Simulation summary

[r2SCAN+rVV10] Cu2MgSiSe2S2 in Pmn2_1: volume of the unit cell = 319.8 Å³, number of formula units Z = 2, volume per atom = 19.99 Å³